DFT results

Task: estimate the r2SCAN+U result for Ni9O10 in P-1.
Answer: elastic modulus c24 11.8 GPa, elastic modulus c25 11.9 GPa, elastic modulus c26 6.0 GPa, elastic modulus c34 -3.7 GPa, elastic modulus c35 -13.9 GPa and elastic modulus c36 3.3 GPa

Task: estimate the r2SCAN+rVV10 result for C7H9ClN4O4S in P-1.
Answer: average electron effective mass 2.40 mₑ

Q: What does hybrid DFT (HSE06) give for the 2p3/2 core orbital of silicon in SiS2 in P21/c?
A: The BE relative to the VBM is 99.72 eV.

Q: What does r2SCAN with HSE06 band edges give for a calcium self-interstitial (Ca_i) in cubic perovskite CsCaF3 in Pm-3m?
A: The zero-phonon line (ZPL) for hole capture at q = +1 is 7.72 eV, the lattice relaxation energy for hole capture by the +1 charge state is 1.59 eV, the ⟨ħω⟩ (h⁺ capture, initial q = +1) is 31 meV, the lower bound on the electron–phonon coupling strength (Huang–Rhys S) for hole capture at defect charge +1 is 51.0, the classical hole capture barrier (q = +1) is 5.92 eV and the PL peak position for radiative hole capture by the +1 charge state is 6.13 eV.

Q: What does DFT (r2SCAN) give for AgIn2SbO6 in R3?
A: The silver 4d occupation number per atom is 9.9, the VBM-referenced center of mass of the occupied Ag 4d partial DOS is -1.33 eV, the indium 5s occupation number per atom is 0.6, the VBM-referenced center of mass of the occupied In 5s partial DOS is -5.89 eV, the indium 5p occupation number per atom is 0.7 and the VBM-referenced center of mass of the occupied In 5p partial DOS is -4.15 eV.

Q: What does DFT (r2SCAN) give for LaRh6Ge3Sb in P-6m2?
A: The ρλ product along the least favorable axis is 24.2 ×10⁻¹⁶ Ω m².

Task: estimate the r2SCAN+D3(BJ)-ATM result for the (001) surface of YZr5In6 in Immm (13.4 Å film).
Answer: workfunction 4.0 eV

Task: estimate the r2SCAN with spin–orbit coupling result for holes in Sr4Bi2S in Cmce (remark: The undoped crystal's own electrons and holes change the coefficient by 10 μV/K or more up to 10¹⁸ per cm³ at 900 K, and the second set's often at heavier doping and lower temperature too. Those values hang on the gap, and on giving electrons and holes the same relaxation time. r2SCAN usually makes a gap too narrow. HSE06 gives these bands a gap of 0.62 eV).
Answer: maximum PF/τ at room temperature with a Seebeck coefficient of at least 100 μV/K in magnitude 2.4 ×10¹⁰ W/(m K² s)